Formula; Space group; Functional; Result
Ag₄Au₇Zn; P1̄, triclinic; DFT (r2SCAN); "average Bader charge of Ag 0.22 e; average Bader charge of Au -0.22 e; average Bader charge of Zn 0.63 e"
barium indium oxide (Ba₂In₂O₅); C2/c, monoclinic; DFT (r2SCAN); "average Bader charge of Ba 1.56 e; average Bader charge of In 1.85 e; average Bader charge of O -1.37 e"
Sc4PdSnO; Cmcm; DFT (r2SCAN); "average Bader charge of Sc 1.51 e; average Bader charge of Pd -2.42 e; average Bader charge of Sn -2.11 e; average Bader charge of O -1.52 e"
Ca₄ScTa₃N₈; R3̄m, rhombohedral; DFT (r2SCAN); "average Bader charge of Ca 1.38 e; average Bader charge of Sc 1.87 e; average Bader charge of Ta 2.41 e; average Bader charge of N -1.83 e"
Ta4CoB; P4/mcc; DFT (r2SCAN); "average Bader charge of Ta 0.70 e; average Bader charge of Co -1.26 e; average Bader charge of B -1.55 e"
Ti₅Ru₄Cu; P4/mmm, tetragonal; DFT (r2SCAN); "average Bader charge of Ti 1.41 e; average Bader charge of Ru -1.48 e; average Bader charge of Cu -1.13 e"
Pd₈Al₂Sn; C2/m, monoclinic; DFT (r2SCAN); "average Bader charge of Pd -0.58 e; average Bader charge of Al 1.93 e; average Bader charge of Sn 0.79 e"
LaMg₂Bi₃; Pmc2₁, orthorhombic; r2SCAN+rVV10; "average Bader charge of La 1.45 e; average Bader charge of Mg 1.50 e; average Bader charge of Bi -1.49 e"
Sc₄SnCSb; Cmcm, orthorhombic; DFT (r2SCAN); "average Bader charge of Sc 1.54 e; average Bader charge of Sn -2.01 e; average Bader charge of C -2.29 e; average Bader charge of Sb -1.87 e"
Pd₂PtCu; Cmmm, orthorhombic; DFT (r2SCAN); "average Bader charge of Pd -0.03 e; average Bader charge of Pt -0.26 e; average Bader charge of Cu 0.33 e"
CuMgCr4Se8; F-43m; DFT (r2SCAN); "average Bader charge of Cu 0.50 e; average Bader charge of Mg 1.64 e; average Bader charge of Cr 1.27 e; average Bader charge of Se -0.90 e"
Ca2Au9Ga3; C222; DFT (r2SCAN); "average Bader charge of Ca 1.47 e; average Bader charge of Au -0.53 e; average Bader charge of Ga 0.61 e"